Within first-order quasi-harmonic phonons in HSE06 (with r²SCAN's k-mesh correction), chalcopyrite lithium aluminum telluride (LiAlTe2) is found to have a B_Reuss at 300 K from HSE06 of 28.7 GPa, an average linear CTE (300–1000 K, HSE06) of 12.5 ppm/°C, a coefficient of linear thermal expansion αL at 300 K, averaged over directions (HSE06 hybrid functional) of 11.2 ppm/°C, a mode-averaged Gruneisen parameter ⟨γ⟩ from HSE06 at T = 300 K of 0.78, a specific heat at constant pressure at 300 K calculated with HSE06 of 92.0 J/(mol K) and a rate of pressure rise with temperature at constant volume (HSE06, 300 K) of 0.98 MPa/K.
Within first-order quasi-harmonic phonons in HSE06 (with r²SCAN's k-mesh correction), silver aluminium telluride (AgAlTe2) (space group #122) is found to have a B_Reuss at 300 K from HSE06 of 43.7 GPa, an average linear CTE (300–1000 K, HSE06) of 9.2 ppm/°C, a coefficient of linear thermal expansion αL at 300 K, averaged over directions (HSE06 hybrid functional) of 8.7 ppm/°C, a mode-averaged Gruneisen parameter ⟨γ⟩ from HSE06 at T = 300 K of 0.92, a specific heat at constant pressure at 300 K calculated with HSE06 of 95.2 J/(mol K) and a rate of pressure rise with temperature at constant volume (HSE06, 300 K) of 1.16 MPa/K.